GGA-PBEsol run on Nb8Ta (I4/mmm) finished: density of states within about 0.2 eV of the Fermi level = 1.462 states/eV per atom
r²SCAN+rVV10 run on Co1 Cs2 Se2 (Ibam, #72) finished: largest spin moment within a sphere = 2.31 μB
r²SCAN run on Nb2SnC MAX phase (P63/mmc) finished: energy of formation = -0.48 eV per atom
r²SCAN+rVV10 run on Hg1 Na1 (Pm-3m, #221) finished: net moment = 0.00 μB per atom
HSE06 run on Ca2 H6 Mg1 (P-3m1, #164) finished: calculated least direct gap = 3.64 eV, calculated band gap with spin-orbit coupling = 2.93 eV
r²SCAN run on B2 Pb1 Se4 (I422, #97) finished: volume = 22.4 Å³ per atom
r²SCAN shifted to the HSE06 gap run on briartite (Cu2FeGeS4) finished: refractive index at long wavelengths = 2.78, electronic permittivity = 7.70, refractive index at 589 nm = 3.18, birefringence at long wavelengths = 0.067, birefringence at 589 nm = 0.110, onset of direct absorption at 1 per μm = 2.33 eV
r²SCAN+rVV10 run on As1 Ba1 N1 (C2/m, #12) finished: field gradient Vzz (Ba) = 6.41 ×10²¹ V/m², field gradient's asymmetry (Ba) = 0.43, quadrupole coupling size (Ba) = 36.6 MHz, highest NQR line (Ba) = 18.8 MHz, field gradient Vzz (As) = 24.4 ×10²¹ V/m², field gradient's asymmetry (As) = 0.22
r²SCAN run on a-In–Ga–Zn–O (14.3 at.% In, 14.3 at.% Ga, 14.3 at.% Zn and 57.1 at.% O), Sn(Zn) center, mean across sites (remark: the same calculation in HSE06 failed its lab check; a learned potential made the glass; only 1 of 6 sites gave a value) finished: transition level above valence band (+2/+1) = 1.95 eV, transition level above valence band (+1/0) = 1.45 eV
r²SCAN+rVV10 with HSE06 band edges run on Al2 Se4 Sr1 (Cccm, #66), Br(Se) center, 8l site at (0.24, 0.92, 0) (remark: further charges may be stable) finished: emission width at 300 K (hole capture at charge -1) = 0.66 eV
r²SCAN run on HfZrO4 (Pmn21), -3% uniaxial strain along [100] finished: lattice constant a = 3.233 Å, lattice constant b = 5.601 Å, lattice constant c = 6.535 Å, density = 9.365 g/cm³, mean distance to the nearest neighbour = 2.146 Å, shortest distance from Hf to its first shell of neighbours = 2.106 Å
r²SCAN with HSE06 band edges run on Al2 Mg1 N4 Si1 (I-42m, #121), V(Si) center, growth conditions giving the lowest defect formation energy (remark: further charges may be stable) finished: formation energy with Fermi level at valence band top (charge -2) = 14.03 eV, formation energy with Fermi level at valence band top (charge -3) = 18.05 eV, formation energy with Fermi level at valence band top (charge -4) = 22.76 eV
r²SCAN run on P2 Pt1 Sr2 (C2/m, #12) finished: shear modulus = 39.4 GPa, Young's modulus = 99.2 GPa, Poisson ratio = 0.26, density = 6.03 g/cm³, hydrostatic bulk modulus = 68.0 GPa, universal anisotropy index = 0.39
HSE06 run on Au1 Pd2 V1 (R-3m, #166) finished: volume = 15.0 Å³ per atom
r²SCAN run on Ge4 Ir3 La2 Mg1 (P-4m2, #115) finished: permittivity at 633 nm (ε1) = -2.3, permittivity at 633 nm (ε2) = 11
r²SCAN run on Ag15 In4 Sn1 (P4/mmm, #123), neutral V(In) center (site 1 of 2), 40-atom host supercell finished: density of states within about 0.4 eV of the Fermi level = 0.291 states/eV per atom